DFT results

When SrZrN2 (R-3m) is calculated with HSE, the lattice contribution to the thermal conductivity at room temperature, maximum over all directions (Boltzmann transport, HSE06) is 5.52 W/(m·K). When the point defect F_Se in In6Se7 (P21/m) (at (0.16, 0.25, 0.49) on a 2e lattice site) is calculated with HSE, the (0/+1) CTL above the VBM is 0.31 eV and the (0/+1) CTL below the CBM is 0.00 eV. When BaCu2HfS4 (I222) is calculated with r²SCAN, the static k value is 13.0. We ran HSE on VO(PO4) (P4/n) and found that its calculated smallest direct band-gap energy Eg,dir is 3.38 eV and its calculated band gap in the presence of spin-orbit coupling is 3.10 eV. We ran r²SCAN with HSE06 band edges on the point defect Y_Ba in BaTaF7 (Pa-3) (4b site (0.5, 0.5, 0.5)) (remark: further charges may be stable) and found that its (0/+1) CTL above the VBM is 6.26 eV and its (0/+1) CTL below the CBM is 1.80 eV. When Sr2MgAu (Amm2) is calculated with r²SCAN+SOC, the density of states within about 0.2 eV of the Fermi energy is 0.653 states/eV per atom and the Fermi velocity averaged over the Fermi surface is 4.152 10⁵ m/s. When BiScS3 (R3c) (absolute temperature 300 K) is calculated with r²SCAN, the third- to second-order force ratio F3/F2 in percent at classical thermal displacements is 21, the percent of heat-carrying phonon scattering due to four-phonon processes is 10 and the percentage of lattice thermal conductivity from wave-like tunnelling is 16. When the MgTaNi2(1 1 0) surface (P4/mmm) (t_film = 4.3 Å) is calculated with r²SCAN, the E_surf is 1.69 J/m². When C10H12CdN10O12 (P-1) is calculated with r²SCAN+rVV10, the elastic modulus c44 is 21.9 GPa, the elastic modulus c55 is 13.2 GPa, the elastic modulus c66 is 10.6 GPa, the elastic modulus c14 is 2.4 GPa, the elastic modulus c15 is -4.7 GPa and the elastic modulus c16 is -1.8 GPa. We ran r²SCAN on a random solid solution of Fe0.5La0.5Pd3 (Pm-3m) and found that its ΔHf is -0.43 eV atom⁻¹. When the point defect N_Sn in MgAgAs-type hafnium nickel tin is calculated with r²SCAN with HSE06 band edges (remark: further charges may be stable), the no-phonon line energy for electron trapping by the defect in charge state 0 is 0.25 eV and the Franck–Condon shift for electron capture at charge 0 is 0.10 eV. When a film of Pd(110) (Fm-3m) on AgInTe2(110) (I-42d) is calculated with r²SCAN+rVV10, the shortest interfacial contact distance is 2.52 angstrom and the potential step due to the interface dipole is 0.23 eV.